Simulation summary

Calculations on the copper selenide Cu₂Se (C2/m) with r2SCAN+rVV10 yield a mean Bader basin volume (Cu) of 11.9 Å³ and a mean Bader basin volume (Se) of 25.0 Å³.

Calculations on NaTmS₂O₈ (P2₁/m) with r²SCAN yield an elastic constant (C46) of 12.6 GPa.

Calculations on valence-band holes in barium magnesium selenide BaMgSe₂ (Cmcm) with HSE06 + SOC yield a highest power factor over relaxation time (300 K) of 7.2 ×10¹⁰ W/(m K² s), a highest power factor over relaxation time (600 K) of 20 ×10¹⁰ W/(m K² s) and a highest power factor over relaxation time (900 K) of 36 ×10¹⁰ W/(m K² s).

Calculations on the calcium lutetium oxide Ca₃Lu₂O₆ (P3̄m1) with HSE yield a calculated band gap of 5.4 eV.

With r²SCAN, we obtain for the (102) surface of SrB2O4 (Pbcn) (ending in half a plane of O over half a plane of B2O2, half a plane of SrO2, half a plane of B2O2, half a plane of O and Sr, from the bulk band edges) a surface ionization energy of 7.0 eV.

With r2SCAN+rVV10, we obtain for a film of BaMg₂Bi₂ (0001) on trigonal SiO₂ (011̄1) a shortest distance across of 1.85 Å.

With r²SCAN, we obtain for intermetallic LaSc₂Mg (Immm) (remark: metallic, and in good metals electrons carry most of the heat) a bulk over shear modulus of 1.40, a longitudinal sound speed of 4.54 km/s, a transverse sound speed of 2.75 km/s, a mean sound speed of 3.04 km/s, a Debye temperature of 300 K and a minimum lattice thermal conductivity of 0.61 W/(m K).

With r²SCAN, we obtain for ThSi2-type BaGe₂ a formation energy of -0.6 eV per atom.

Calculations on the C–F complex (C(O)–Fᵢ) in monoclinic HfO₂ with HSE (remark: C_O–F_i(+4) can rearrange into a lower defect; C_O–F_i can rearrange into a lower defect; F_i can rearrange into a lower defect) yield a binding energy (positive if they attract) (C_O(+5) + F_i(-1) → C_O–F_i(+4)) of 2.89 eV.

Calculations on S vacancy in Ba2TiS4 (P21/m) (site 4f at -0.01 0.01 0.72) with HSE (remark: further charges may be stable) yield a transition level above valence band (+2/+1) of 1.51 eV, a transition level below conduction band (+2/+1) of 1.79 eV, a transition level above valence band (+1/0) of 2.60 eV and a transition level below conduction band (+1/0) of 0.70 eV.

Calculations on Ca2ZnGa7 (P-4m2) with r²SCAN yield a resistivity times mean free path along worst axis of 55.7 ×10⁻¹⁶ Ω m².

With r²SCAN, we obtain for CaAlSb (I4/mmm) (on the lattice of CaMgSb) a calculated band gap of 0.0 eV.